compound & symmetry & functional & mixing enthalpy with respect to Cmc21 InGaO$_{3}$ and Cmc21 InAlO$_{3}$ [meV atom⁻¹] \\
\hline
In$_{2}$AlGaO$_{6}$ & Cm, monoclinic & RPA@r2SCAN & 1.874 \\